With r2SCAN meta-GGA, we obtain for monoclinic Ag2RhCa8 (#12) a conventional cell volume (22 atoms) of 673.2 Å³.
With r²SCAN+U, we obtain for monoclinic Ca2CuAs2O8 (#12) a conventional cell volume (Z = 2) of 361.4 Å³ and a volume per atom of 13.90 Å³.
Calculations on monoclinic GaAlCO (#6) with PBE+D3(BJ) yield a conventional cell volume (Z = 2) of 96.04 Å³.
With MACE-MPA-0 (machine-learned potential), we obtain for hexagonal PbGaO2 (#194) a conventional cell volume of 154.9 Å³ and a number of formula units Z of 2.
With r2SCAN meta-GGA, we obtain for Mg2Fe3Ni9P7 (P21/m) a conventional cell volume (Z = 2) of 498.5 Å³.
With r2SCAN meta-GGA, we obtain for orthorhombic WVTlO6 (#46) a conventional cell volume of 532.1 Å³ and a number of formula units Z of 4.
With DFT (PBEsol), we obtain for monoclinic Ti4Mg3CaO12 (#6) a conventional cell volume (Z = 1) of 203.3 Å³ and a volume per atom of 10.16 Å³.
Calculations on MgB2ZrO6 (R-3) with DFT (PBE) yield a conventional cell volume (hexagonal axes) of 309.0 Å³ and a number of formula units Z of 3.
With DFT (PBEsol), we obtain for RuIr3Co (C2/m) a conventional cell volume (20 atoms) of 265.2 Å³ and a volume per atom of 13.26 Å³.
Calculations on SrY4As4 (I4/mmm) with r2SCAN meta-GGA yield a conventional cell volume (Z = 2) of 504.0 Å³.
With DFT (PBEsol), we obtain for SnSiO4 (Cc) a conventional cell volume of 398.2 Å³ and a number of atoms in the cell of 24.
With DFT-LDA, we obtain for PbVCSn (Pmm2) a conventional cell volume (Z = 1) of 82.25 Å³ and a volume per atom of 20.56 Å³.
With DFT (PBEsol), we obtain for orthorhombic RhTaP (#62) a conventional cell volume (Z = 4) of 166.4 Å³.
Calculations on rhombohedral Cu4SrSb2 (#166) with rev-vdW-DF2 yield a conventional cell volume (hexagonal axes, Z = 3) of 408.8 Å³.
Calculations on orthorhombic Ta3GeN (#63) with r2SCAN meta-GGA yield a conventional cell volume (Z = 4) of 285.2 Å³.
With r²SCAN+rVV10, we obtain for trigonal Te2S5 (#152) a conventional cell volume (21 atoms) of 564.5 Å³.
With DFT (PBEsol), we obtain for orthorhombic NiCu4La (#65) a conventional cell volume of 178.5 Å³ and a number of formula units Z of 2.
With TPSS, we obtain for monoclinic InAs (#12) a conventional cell volume of 90.28 Å³ and a number of atoms in the cell of 4.
With revPBE+D3, we obtain for InP a conventional cell volume (8 atoms) of 202.4 Å³.
Calculations on Fe3SnSe2 (P63/mmc) with r²SCAN+rVV10 yield a conventional cell volume of 228.7 Å³ and a number of atoms in the cell of 12.
Calculations on cubic As (#221) with PET-MAD-S 1.6 (machine-learned potential) yield a conventional cell volume of 19.96 Å³ and a number of atoms in the cell of 1.
Calculations on ferrite (Fe) with r2SCAN meta-GGA yield a conventional cell volume (2 atoms) of 23.40 Å³ and a volume per atom of 11.70 Å³.
Calculations on monoclinic Ni2Pt2Mo (#12) with DFT (PBEsol) yield a conventional cell volume of 131.9 Å³ and a number of formula units Z of 2.
Calculations on InVO4 (Cmcm) with r²SCANh yield a conventional cell volume of 322.6 Å³ and a number of formula units Z of 4.
With r2SCAN meta-GGA, we obtain for monoclinic Os2Pr3O10 (#12) a conventional cell volume (30 atoms) of 387.9 Å³ and a volume per atom of 12.93 Å³.
With PET-OMat-S (machine-learned potential), we obtain for tetragonal PtRu2Nb (#123) a conventional cell volume of 60.34 Å³ and a number of formula units Z of 1.
Calculations on ZnInGaS4 (I-4) with MACE-MPA-0 (machine-learned potential) yield a conventional cell volume (Z = 2) of 326.6 Å³.
Calculations on NpI3 (P63/m) with MS0 yield a conventional cell volume of 309.5 Å³ and a number of atoms in the cell of 8.
With MACE-MPA-0 (machine-learned potential), we obtain for hexagonal ZnSnO2 (#187) a conventional cell volume (4 atoms) of 60.42 Å³ and a volume per atom of 15.10 Å³.
With r2SCAN meta-GGA, we obtain for cubic AlBO3 (#198) a conventional cell volume of 164.0 Å³, a number of atoms in the cell of 20 and a volume per atom of 8.200 Å³.
With vdW-DF3-opt2, we obtain for rhombohedral Zn2Hg2CdTe5 (#160) a conventional cell volume (hexagonal axes) of 983.5 Å³ and a number of atoms in the cell of 30.
With r²SCAN+rVV10, we obtain for C14H32Gd2O28 (P-1) a conventional cell volume of 649.8 Å³ and a number of formula units Z of 1.